Simulation summary

Formula & Space group & System & Theory & Remark & Result \\
\hline
Cu2ZnGeSe2S2 & Fmm2 & holes & r2SCAN+SOC & The undoped crystal's own electrons and holes change the coefficient by 10 μV/K or more up to 10¹⁸ per cm³ at 600 K and up to 10¹⁹ at 900 K, and the second set's often at heavier doping and lower temperature too. Those values, of which some even have their sign reversed, hang on the gap, and on giving electrons and holes the same relaxation time. r2SCAN usually makes a gap too narrow. HSE06 gives these bands a gap of 1.13 eV & Seebeck coefficient (1e+18 cm⁻³ doping, 600 K) 200 μV K⁻¹; Seebeck coefficient (1e+19 cm⁻³ doping, 600 K) 419 μV K⁻¹; Seebeck coefficient (1e+20 cm⁻³ doping, 600 K) 249 μV K⁻¹; Seebeck coefficient (1e+21 cm⁻³ doping, 600 K) 128 μV K⁻¹ \\
triclinic CuAgHgGeSe$_{3}$Te & P1 & - & DFT-PBEsol & - & N(E) within ~0.4 eV of E$_{F}$ 0.155 states/eV per atom; frequency of the highest optical mode at Γ in the computed cell 249.7 1/cm; ΔE$_{mix}$ vs. Cm Ag$_{2}$HgGeSe$_{3}$Te and Cm Cu$_{2}$HgGeSe$_{3}$Te -1.171 meV/atom \\